1. Li3VO4 [Pmn21]: r2SCAN meta-GGA hydrostatic piezoelectric coefficient 1.9 pC/N, least principal strain coefficient in a field along the polar axis -4.7 pC/N, largest piezoelectric shear coefficient 12.7 pC/N, largest coupling of a shear thickness vibration 8.6 %
2. Ba2NdGaO5 [P21]: r2SCAN meta-GGA hydrostatic piezoelectric coefficient 1.7 pC/N, least principal strain coefficient in a field along the polar axis -11.1 pC/N, largest piezoelectric shear coefficient 23.9 pC/N, largest coupling of a shear thickness vibration 9.1 %
3. KLiBeH4 [P63]: r2SCAN meta-GGA hydrostatic piezoelectric coefficient 3.0 pC/N, least principal strain coefficient in a field along the polar axis -0.5 pC/N, largest piezoelectric shear coefficient 3.3 pC/N, largest coupling of a shear thickness vibration 0.3 %
4. RaSrMg2S4 [Cm]: r2SCAN+rVV10 hydrostatic piezoelectric coefficient 1.8 pC/N, largest piezoelectric shear coefficient 40.7 pC/N, largest coupling of a shear thickness vibration 8.0 %
5. LiAlS2 [Pna21]: r2SCAN+rVV10 hydrostatic piezoelectric coefficient 0.1 pC/N, least principal strain coefficient in a field along the polar axis -4.5 pC/N, largest piezoelectric shear coefficient 9.2 pC/N, largest coupling of a shear thickness vibration 3.8 %
6. NaY3SiS7 [P63]: r2SCAN+rVV10 hydrostatic piezoelectric coefficient 7.8 pC/N, least principal strain coefficient in a field along the polar axis -16.4 pC/N, largest piezoelectric shear coefficient 44.7 pC/N, largest coupling of a shear thickness vibration 18.9 %
7. K2W4O13 [C2]: r2SCAN meta-GGA hydrostatic piezoelectric coefficient 10.3 pC/N, least principal strain coefficient in a field along the polar axis -16.1 pC/N, largest piezoelectric shear coefficient 38.5 pC/N, largest coupling of a shear thickness vibration 21.3 %
8. α-quartz GeO2: r2SCAN meta-GGA hydrostatic piezoelectric coefficient 0.0 pC/N, largest piezoelectric shear coefficient 13.5 pC/N, largest coupling of a shear thickness vibration 6.8 %
9. CaTaO3(OH) [Pc]: r2SCAN meta-GGA hydrostatic piezoelectric coefficient 7.0 pC/N, largest piezoelectric shear coefficient 20.0 pC/N, largest coupling of a shear thickness vibration 10.1 %
10. Ba3Ga3SbSi2O14 [P321]: r2SCAN meta-GGA hydrostatic piezoelectric coefficient 0.0 pC/N, largest piezoelectric shear coefficient 10.0 pC/N, largest coupling of a shear thickness vibration 4.6 %
11. Ba3SnS4 [R3m]: r2SCAN meta-GGA hydrostatic piezoelectric coefficient 12.0 pC/N, least principal strain coefficient in a field along the polar axis -10.8 pC/N, largest piezoelectric shear coefficient 36.4 pC/N, largest coupling of a shear thickness vibration 9.4 %